Computed values

Q: What does GGA-PBE give for ordered PbS₀.₇₅Se₀.₂₅ (space group Pmmm)?
A: The cell volume V is 221.9 Å³ and the number of atoms in the cell is 8.

Q: What does r²SCAN give for ordered ScSb₀.₅As₀.₅ (space group R-3m)?
A: The unit cell volume (hexagonal axes) is 275.4 Å³ and the number of atoms in the cell is 12.

Task: estimate the r²SCAN result for Ta₂Na₂O₅F₂ (space group Ima2).
Answer: unit cell volume 583.9 Å³, number of formula units Z 4 and volume per atom 13.27 Å³

Q: What does GGA-PBEsol give for ordered Mg₀.₅Cd₀.₅S₀.₅Se₀.₅ (space group Pm)?
A: The volume of the conventional unit cell is 202.2 Å³ and the number of atoms in the cell is 8.

Task: estimate the r2SCAN+rVV10 result for Bi₂NaRb₄Cs (space group P-6m2).
Answer: unit cell volume 386.6 Å³ and number of formula units Z 1

Task: estimate the optB86b-vdW result for NbI2Br3 (space group P63/mmc).
Answer: unit cell volume (12 atoms) 488.0 Å³

Q: What does GGA-PBEsol give for Si₂CGe (space group R3m)?
A: The unit cell volume (hexagonal axes) is 178.4 Å³, the number of atoms in the cell is 12 and the volume per atom is 14.86 Å³.

Q: What does r2SCAN+U give for WRb₃F₈ (space group Cmc2₁)?
A: The unit-cell volume (48 atoms) is 829.9 Å³.

Q: What does r²SCAN give for Y3Pt (space group Pnma)?
A: The unit cell volume (Z = 4) is 448.8 Å³.

Task: estimate the PBE+D3 result for cadmium sulfide (CdS) (space group P6₃mc).
Answer: cell volume 402.9 Å³ and number of formula units Z 8

Task: estimate the r²SCAN result for CuNiYb₂ (space group Amm2).
Answer: cell volume V (Z = 2) 163.8 Å³ and volume per atom 20.47 Å³

Task: estimate the r²SCAN result for cesium fluorochromate (CsCrO₃F) (space group Cc).
Answer: cell volume V 469.0 Å³ and number of formula units Z 4

Q: What does GGA-PBE give for GaMnGe (space group P4/nmm)?
A: The volume of the conventional unit cell is 91.31 Å³ and the number of formula units Z is 2.

Task: estimate the PET-OMat-S (machine-learned potential) result for rock-salt zirconium nitride.
Answer: unit cell volume (Z = 4) 97.07 Å³ and volume per atom 12.13 Å³

Task: estimate the HSE result for RhScMg (space group I4mm).
Answer: cell volume 110.2 Å³, number of formula units Z 2 and volume per atom 18.36 Å³

Q: What does MACE-MPA-0+D3(BJ) (machine-learned potential) give for ordered CuIn₀.₅Ga₀.₅Se₂ (space group I-42m)?
A: The cell volume V is 368.2 Å³ and the number of atoms in the cell is 16.

Task: estimate the r²SCAN result for anticotunnite magnesium silicide.
Answer: unit cell volume (12 atoms) 233.3 Å³

Task: estimate the r2SCAN+rVV10 result for Bi₃Rh (space group Pnma).
Answer: volume of the unit cell (16 atoms) 432.5 Å³

Q: What does r²SCAN give for Nb₆Ti₂Zr (space group Fmmm)?
A: The unit cell volume (Z = 4) is 661.1 Å³ and the volume per atom is 18.36 Å³.

Task: estimate the r²SCAN result for Au₂Pd₆Ca (space group P4₂/mnm).
Answer: unit cell volume (Z = 2) 295.2 Å³

Q: What does DFT-LDA give for PbCsFBr₂ (space group P4/mmm)?
A: The cell volume V (Z = 1) is 161.6 Å³ and the volume per atom is 32.32 Å³.

Task: estimate the r²SCAN result for NiGeAs (space group Pmn2₁).
Answer: volume of the conventional unit cell (6 atoms) 93.78 Å³

Task: estimate the r2SCAN, at 300 K with vibrations result for half-Heusler niobium iron antimonide.
Answer: volume of the unit cell 209.5 Å³ and number of atoms in the cell 12

Q: What does r2SCAN+D3(BJ) give for AgZnPd₄Ca₄ (space group C2/m)?
A: The cell volume is 420.1 Å³, the number of formula units Z is 2 and the volume per atom is 21.00 Å³.

Q: What does GGA-PBE give for W (space group Im-3m)?
A: The volume of the unit cell (2 atoms) is 32.06 Å³.

Q: What does PBE+U give for Mo₂CrSr₄O₁₂ (space group P1)?
A: The unit-cell volume is 260.7 Å³ and the number of atoms in the cell is 19.

Q: What does GGA-PBEsol give for ordered Ru₂ZnSn₀.₅Ge₀.₅ (space group P4/mmm)?
A: The unit cell volume (8 atoms) is 111.8 Å³ and the volume per atom is 13.97 Å³.

Task: estimate the r2SCAN+U result for V₃RbO₆ (space group P-1).
Answer: unit cell volume 301.8 Å³ and number of atoms in the cell 20

Q: What does r²SCAN give for La2Y3Au2 (space group C2/m)?
A: The unit cell volume is 417.2 Å³, the number of atoms in the cell is 14 and the volume per atom is 29.80 Å³.

Q: What does r2SCAN+rVV10 give for Sn₃Co₃As₄ (space group Pc)?
A: The cell volume V is 712.4 Å³, the number of atoms in the cell is 40 and the volume per atom is 17.81 Å³.

Q: What does GFN1-xTB (tight binding) give for zirconium monosulfide (ZrS) (space group F-43m)?
A: The unit cell volume is 207.6 Å³ and the number of formula units Z is 4.

Task: estimate the optB86b-vdW result for GeSi₃ (space group R3m).
Answer: unit cell volume (hexagonal axes) 251.0 Å³ and number of formula units Z 3